Computed values

harmonic phonons (r2SCAN+U, with PBEsol+U's Born charges) gives Li3UF6 (P21/m) a lowest optical phonon at Γ (negative if imaginary) by r2SCAN+U of 36 cm⁻¹, a mean phonon frequency by r2SCAN+U of 291 cm⁻¹, a zero-point energy by r2SCAN+U of 54.0 meV per atom and a top of the phonon spectrum by r2SCAN+U of 643 cm⁻¹.